DFT results

Within r²SCAN+U+rVV10, TlCaMnBr6 (P-3) is found to have a mean Bader charge (Tl) of 0.93 e, a mean Bader charge (Ca) of 1.56 e, a mean Bader charge (Mn) of 1.36 e and a mean Bader charge (Br) of -0.64 e.
Within r²SCAN, Cu3Ag (C2/m) is found to have a mean Bader charge (Cu) of 0.03 e and a mean Bader charge (Ag) of -0.10 e.
Within r²SCAN, holmium nickel silicide (HoNi10Si2) (P4/nmm) is found to have a mean Bader charge (Ho) of 1.66 e, a mean Bader charge (Ni) of -0.24 e and a mean Bader charge (Si) of 0.38 e.
Within r²SCAN, the Cu-Au-Zn compound Cu2Au5Zn5 (C2/m) is found to have a mean Bader charge (Cu) of 0.16 e, a mean Bader charge (Au) of -0.58 e and a mean Bader charge (Zn) of 0.51 e.
Within r²SCAN, the Cr-Fe-Ga compound CrFe14Ga (Cmmm) is found to have a mean Bader charge (Cr) of 0.48 e, a mean Bader charge (Fe) of -0.02 e and a mean Bader charge (Ga) of -0.17 e.
Within r²SCAN+U, hexagonal CsNiF3 (P6_3/mmc) is found to have a mean Bader charge (Cs) of 0.93 e, a mean Bader charge (Ni) of 1.44 e and a mean Bader charge (F) of -0.79 e.
Nd3S2Br5 (Pnma) was studied in r²SCAN+rVV10, where its mean Bader charge (Nd) equals 2.02 e, its mean Bader charge (S) equals -1.25 e and its mean Bader charge (Br) equals -0.71 e.
the Ti-Ta-Rh compound Ti3TaRh2 (P4/mmm) was studied in r²SCAN, where its mean Bader charge (Ti) equals 1.26 e, its mean Bader charge (Ta) equals -0.80 e and its mean Bader charge (Rh) equals -1.49 e.
Ti4FeRu5 (P4/mmm) was studied in r²SCAN, where its mean Bader charge (Ti) equals 1.45 e, its mean Bader charge (Fe) equals 0.52 e and its mean Bader charge (Ru) equals -1.26 e.
Within r²SCAN+rVV10, MgGaAlTe3Se (P1) is found to have a mean Bader charge (Mg) of 1.61 e, a mean Bader charge (Ga) of 0.80 e, a mean Bader charge (Al) of 2.05 e, a mean Bader charge (Te) of -1.07 e and a mean Bader charge (Se) of -1.26 e.
calcium lanthanum tin nitride (Ca2LaSnN) (P4/mmm) was studied in r²SCAN, where its mean Bader charge (Ca) equals 1.37 e, its mean Bader charge (La) equals 1.50 e, its mean Bader charge (Sn) equals -2.27 e and its mean Bader charge (N) equals -1.96 e.
the Sr-La-Au compound SrLa2Au (P4mm) was studied in r²SCAN, where its mean Bader charge (Sr) equals 1.17 e, its mean Bader charge (La) equals 0.28 e and its mean Bader charge (Au) equals -1.72 e.
C22H28MnN4O6 (P-1) was studied in r²SCAN+rVV10, where its mean Bader charge (N) equals -1.33 e, its mean Bader charge (H) equals 0.14 e, its mean Bader charge (Mn) equals 1.57 e, its mean Bader charge (C) equals 0.34 e and its mean Bader charge (O) equals -1.30 e.
the Eu-Ni-In compound EuNiIn4 (Cmcm) was studied in r²SCAN, where its mean Bader charge (Eu) equals 1.24 e, its mean Bader charge (Ni) equals -0.65 e and its mean Bader charge (In) equals -0.15 e.
Within r²SCAN+rVV10, Cd2CP2O6Cl2·5H2O (P-1) is found to have a mean Bader charge (Cd) of 1.44 e, a mean Bader charge (H) of 0.64 e, a mean Bader charge (C) of -0.83 e, a mean Bader charge (P) of 3.68 e, a mean Bader charge (O) of -1.39 e and a mean Bader charge (Cl) of -0.22 e.
Within r²SCAN, the Hf-Zr-Fe-Ru compound HfZrFeRu (F-43m) is found to have a mean Bader charge (Hf) of 1.39 e, a mean Bader charge (Zr) of 1.44 e, a mean Bader charge (Fe) of -0.95 e and a mean Bader charge (Ru) of -1.89 e.